TiGaSi in Cmcm, at a pressure of 12 GPa; HSE06; softest optical mode frequency at q = 0 (negative if unstable): 129.3 cm^-1
La3Ni2Au2 in C2/m; PBEsol; mean density of states in a window of roughly ±0.4 eV centred on EF: 0.748 states/eV per atom
PtTi3S8 in R-3m; HSE06+SOC; intrinsic carrier concentration ni at T = 600 K: 5.1e+16 cm^-3; intrinsic carrier concentration ni at T = 900 K: 1.4e+18 cm^-3
BaAl2S4 in Cccm; r2SCAN+rVV10; b-axis hole mass mh,b: 0.95 m_e; hole eff. mass (a direction): 1.7 m_e; hole eff. mass (c direction): 1.9 m_e
NpTi2O6 in C2/m; r2SCAN+U; largest atomic magnetic moment: 2.60 Bohr magnetons
La4ZrAs5 in I4; r2SCAN+rVV10; bare Drude plasma energy: 2.79 eV; smallest eigenvalue of the unscreened plasma frequency tensor: 2.73 eV; position of the lowest plasmon resonance: 0.85 eV; optical transparency window width ΔE above the plasmon: 0.00 eV; solar absorptance of an opaque sample: 62 %; luminous transmittance T_lum for a 10 nm thin film: 37 %
CeZnSiH in P3m1; r²SCAN; ΔEf: -0.65 eV/atom
Rb2BaPu3O12 in P-1; r2SCAN+U; total spin magnetic moment with spin-orbit coupling: 1.88 μB per formula unit
CuScF5 in C2/c; r2SCAN+U; ⟨V_Bader⟩(Cu): 9.6 Å3; ⟨V_Bader⟩(Sc): 8.1 Å3; ⟨V_Bader⟩(F): 14.4 Å3
SrBeF4 in P21/c; diffusion Monte Carlo on cohesion (with LDA's fixed nodes, against r2SCAN+rVV10); ΔE_coh (DMC − DFT): -0.09 eV/atom
ZnYGaSe2Te2 in C2; HSE03; electron effective mass: 0.47 m_e
ZnSiAsP in Cc, (0 1 0) surface, outermost layer ZnAs, subsurface SiP; r²SCAN; outward shift δz of outer As atoms with respect to mid-slab: 0.37 Å; outward shift δz of outer Zn atoms with respect to mid-slab: -0.44 Å
C14H10BrNO2 in Cc; HSE06; calculated band-gap energy: 3.86 eV
WRh2Cu in Pmmn; r²SCAN; main component Vzz of the EFG tensor at W: 6.85 ×10²¹ V/m²; EFG asymmetry parameter η at the W site: 0.54; main component Vzz of the EFG tensor at Rh: -2.92 ×10²¹ V/m²; EFG asymmetry parameter η at the Rh site: 0.18; main component Vzz of the EFG tensor at Cu: 1.90 ×10²¹ V/m²; EFG asymmetry parameter η at the Cu site: 0.22
CoTa3(PO4)6 in P1; r2SCAN+U; ΔEf: -2.65 eV/atom
FeNi3 in I4/mmm; r²SCAN; Fe 3d contribution to N(EF) in states per eV per Fe atom: 0.33; Ni 3d contribution to N(EF) in states per eV per Ni atom: 1.07